Computed values

r2SCAN predicts that Cu2HgGeSe3S in Cm has a rms displacement at 298 K (S, a) of 0.105 Å, a rms displacement at 298 K (S, b) of 0.105 Å and a rms displacement at 298 K (S, c) of 0.101 Å.
r2SCAN predicts that Ga1 In1 S4 Zn1 in I4̄ has a rms displacement at 298 K (Zn, c) of 0.115 Å, a rms displacement at 298 K (Zn, perpendicular to c) of 0.109 Å, a rms displacement at 298 K (In, c) of 0.110 Å, a rms displacement at 298 K (In, perpendicular to c) of 0.100 Å, a rms displacement at 298 K (Ga, c) of 0.093 Å and a rms displacement at 298 K (Ga, perpendicular to c) of 0.107 Å.
r2SCAN predicts that CaMg2MnSe4 in I4/mmm has a rms displacement at 298 K (Se, c) of 0.091 Å and a rms displacement at 298 K (Se, perpendicular to c) of 0.097 Å.
r2SCAN gives Ca3 Cu2 P4 Zn2 in P3̄m1 a rms displacement at 298 K (Ca, c) of 0.088 Å, a rms displacement at 298 K (Ca, perpendicular to c) of 0.088 Å, a rms displacement at 298 K (Cu, c) of 0.099 Å, a rms displacement at 298 K (Cu, perpendicular to c) of 0.081 Å, a rms displacement at 298 K (Zn, c) of 0.101 Å and a rms displacement at 298 K (Zn, perpendicular to c) of 0.092 Å.
r2SCAN predicts that O4 Rb4 Sn1 in P1̄ has a rms displacement at 298 K (O, a) of 0.144 Å, a rms displacement at 298 K (O, b) of 0.146 Å and a rms displacement at 298 K (O, c) of 0.152 Å.
r2SCAN+rVV10 predicts that BaSrZnP2 in Cmc21 has a rms displacement at 298 K (Zn, a) of 0.092 Å, a rms displacement at 298 K (Zn, b) of 0.109 Å, a rms displacement at 298 K (Zn, c) of 0.139 Å, a rms displacement at 298 K (P, a) of 0.084 Å, a rms displacement at 298 K (P, b) of 0.093 Å and a rms displacement at 298 K (P, c) of 0.103 Å.
r2SCAN gives Ag2 Ge1 Se4 Zn1 in I4̄ a rms displacement at 298 K (Se, c) of 0.143 Å and a rms displacement at 298 K (Se, perpendicular to c) of 0.125 Å.
r2SCAN predicts that B1 O9 W1 Y3 in P6₃ has a rms displacement at 298 K (O, c) of 0.083 Å and a rms displacement at 298 K (O, perpendicular to c) of 0.084 Å.
r2SCAN predicts that B2 Ca1 O8 Si2 in Pnma has a rms displacement at 298 K (B, a) of 0.067 Å, a rms displacement at 298 K (B, b) of 0.067 Å, a rms displacement at 298 K (B, c) of 0.067 Å, a rms displacement at 298 K (O, a) of 0.080 Å, a rms displacement at 298 K (O, b) of 0.078 Å and a rms displacement at 298 K (O, c) of 0.079 Å.
r2SCAN gives Er1 H1 O2 in P2₁/m a rms displacement at 298 K (Er, a) of 0.066 Å, a rms displacement at 298 K (Er, b) of 0.060 Å, a rms displacement at 298 K (Er, c) of 0.062 Å, a rms displacement at 298 K (O, a) of 0.076 Å, a rms displacement at 298 K (O, b) of 0.088 Å and a rms displacement at 298 K (O, c) of 0.078 Å.
r2SCAN+rVV10 predicts that AgCdGaTe3 in Cm has a rms displacement at 298 K (Ga, a) of 0.127 Å, a rms displacement at 298 K (Ga, b) of 0.135 Å, a rms displacement at 298 K (Ga, c) of 0.130 Å, a rms displacement at 298 K (Te, a) of 0.132 Å, a rms displacement at 298 K (Te, b) of 0.143 Å and a rms displacement at 298 K (Te, c) of 0.130 Å.
r2SCAN gives Ca3 O8 Ta2 in Cmce a rms displacement at 298 K (O, a) of 0.096 Å, a rms displacement at 298 K (O, b) of 0.098 Å and a rms displacement at 298 K (O, c) of 0.098 Å.
r2SCAN predicts that B1 La1 N2 in P1̄ has a rms displacement at 298 K (La, a) of 0.074 Å, a rms displacement at 298 K (La, b) of 0.077 Å, a rms displacement at 298 K (La, c) of 0.067 Å, a rms displacement at 298 K (B, a) of 0.071 Å, a rms displacement at 298 K (B, b) of 0.079 Å and a rms displacement at 298 K (B, c) of 0.065 Å.
r2SCAN gives orthorhombic SrRuO₃ a rms displacement at 298 K (O, a) of 0.088 Å, a rms displacement at 298 K (O, b) of 0.084 Å and a rms displacement at 298 K (O, c) of 0.082 Å.
r2SCAN+U gives Bi1 In1 Mn1 O6 in P3̄1c a rms displacement at 298 K (Bi, c) of 0.075 Å, a rms displacement at 298 K (Bi, perpendicular to c) of 0.055 Å, a rms displacement at 298 K (Mn, c) of 0.065 Å, a rms displacement at 298 K (Mn, perpendicular to c) of 0.055 Å, a rms displacement at 298 K (In, c) of 0.063 Å and a rms displacement at 298 K (In, perpendicular to c) of 0.066 Å.
r2SCAN+rVV10 gives Ba3 In1 S6 Y1 in R3̄c a rms displacement at 298 K (Ba, c) of 0.099 Å, a rms displacement at 298 K (Ba, perpendicular to c) of 0.097 Å, a rms displacement at 298 K (Y, c) of 0.079 Å, a rms displacement at 298 K (Y, perpendicular to c) of 0.091 Å, a rms displacement at 298 K (In, c) of 0.078 Å and a rms displacement at 298 K (In, perpendicular to c) of 0.091 Å.
r2SCAN+U gives F6 Mg1 Ni1 in R3̄ a rms displacement at 298 K (Mg, c) of 0.085 Å, a rms displacement at 298 K (Mg, perpendicular to c) of 0.088 Å, a rms displacement at 298 K (Ni, c) of 0.069 Å, a rms displacement at 298 K (Ni, perpendicular to c) of 0.074 Å, a rms displacement at 298 K (F, c) of 0.105 Å and a rms displacement at 298 K (F, perpendicular to c) of 0.102 Å.
r2SCAN gives Cr5 Ge3 in I4/mcm a rms displacement at 298 K (Cr, c) of 0.104 Å, a rms displacement at 298 K (Cr, perpendicular to c) of 0.087 Å, a rms displacement at 298 K (Ge, c) of 0.090 Å and a rms displacement at 298 K (Ge, perpendicular to c) of 0.082 Å.
r2SCAN gives B3 C2 Y2 in Cmmm a rms displacement at 298 K (C, a) of 0.076 Å, a rms displacement at 298 K (C, b) of 0.058 Å and a rms displacement at 298 K (C, c) of 0.077 Å.
r2SCAN gives Al1 Ca3 P3 in Pnma a rms displacement at 298 K (P, a) of 0.090 Å, a rms displacement at 298 K (P, b) of 0.084 Å and a rms displacement at 298 K (P, c) of 0.091 Å.
r2SCAN+U gives NiScGaO4 in Imma a rms displacement at 298 K (Ni, a) of 0.063 Å, a rms displacement at 298 K (Ni, b) of 0.068 Å, a rms displacement at 298 K (Ni, c) of 0.064 Å, a rms displacement at 298 K (Sc, a) of 0.068 Å, a rms displacement at 298 K (Sc, b) of 0.057 Å and a rms displacement at 298 K (Sc, c) of 0.068 Å.
r2SCAN gives Al1 Cu2 O7 Sr2 Y1 in Ima2 a rms displacement at 298 K (Sr, a) of 0.077 Å, a rms displacement at 298 K (Sr, b) of 0.091 Å, a rms displacement at 298 K (Sr, c) of 0.092 Å, a rms displacement at 298 K (Y, a) of 0.071 Å, a rms displacement at 298 K (Y, b) of 0.069 Å and a rms displacement at 298 K (Y, c) of 0.067 Å.
r2SCAN gives Mo2 Na2 O7 in Cmce a rms displacement at 298 K (Na, a) of 0.120 Å, a rms displacement at 298 K (Na, b) of 0.127 Å, a rms displacement at 298 K (Na, c) of 0.136 Å, a rms displacement at 298 K (Mo, a) of 0.080 Å, a rms displacement at 298 K (Mo, b) of 0.090 Å and a rms displacement at 298 K (Mo, c) of 0.099 Å.
r2SCAN predicts that O6 Pd2 Pt1 Zn1 in Cmmm has a rms displacement at 298 K (Zn, a) of 0.119 Å, a rms displacement at 298 K (Zn, b) of 0.085 Å, a rms displacement at 298 K (Zn, c) of 0.078 Å, a rms displacement at 298 K (Pd, a) of 0.051 Å, a rms displacement at 298 K (Pd, b) of 0.054 Å and a rms displacement at 298 K (Pd, c) of 0.056 Å.